First-principles data

formula & symmetry & method & remark & result \\
\hline
Gd3Co11B4 & P6/mmm & r²SCAN & - & mean Bader basin volume (Gd) 15.5 Å³; mean Bader basin volume (Co) 12.2 Å³; mean Bader basin volume (B) 8.4 Å³ \\
Cu$_{6}$IO$_{8}$Sc & Fm-3m & HSE06 & - & computed gap of one spin 2.69 eV \\
Cl$_{4}$I$_{2}$PaRb$_{2}$ & I4/mmm & r2SCAN+rVV10 & - & nearest neighbours (Pa–Cl) 2.62 Å; nearest neighbours (Pa–I) 3.05 Å; nearest neighbours (Rb–I) 3.80 Å \\
cubic BaO$_{3}$Pu & - & HSE06 & - & computed least direct gap 3.69 eV \\
Al$_{3}$ScSi$_{2}$Y & Cm & r²SCAN & metallic, and in good metals electrons carry most of the heat & bulk over shear modulus 1.33; longitudinal sound speed 7.36 km/s; transverse sound speed 4.51 km/s; mean sound speed 4.98 km/s; Debye temperature 565 K; minimum lattice thermal conductivity 1.3 W/(m K) \\
AsGa$_{4}$InSb$_{4}$ & Cm & HISS & - & computed band gap 0.75 eV \\
Ag$_{2}$RhSr$_{6}$ & P2$_{1}$/c & r²SCAN & - & bulk modulus 20 GPa \\
Mg$_{2}$Sb$_{4}$Sr$_{3}$ & C2/m & r2SCAN+rVV10 & - & volume 31.7 Å³ per atom \\
C$_{8}$H$_{14}$O$_{5}$ & P2$_{1}$ & r2SCAN+rVV10 shifted to the HSE06 gap & - & onset of direct absorption at 1 per μm 7.16 eV; computed onset above band gap 0.21 eV; onset of direct absorption at 10 per μm 8.18 eV; direct absorption at 589 nm 0.00 per μm; efficiency of an ideal solar cell 0.5 μm thick by direct absorption 0.0 % \\
Ag$_{3}$InMg & P2$_{1}$/c & r²SCAN & - & mean Bader basin volume (Mg) 6.5 Å³; mean Bader basin volume (Ag) 21.8 Å³; mean Bader basin volume (In) 22.6 Å³ \\
WTe3O12 & P2 & r²SCAN & - & elastic constant (C46) -10.1 GPa \\
BaBr$_{8}$Cd$_{3}$ & R-3m & r2SCAN + spin-orbit coupling & - & valence spin splitting 0.00 meV; valence spin splitting coefficient α 0.00 eV Å; conduction spin splitting 0.00 meV; conduction spin splitting coefficient α 0.00 eV Å \\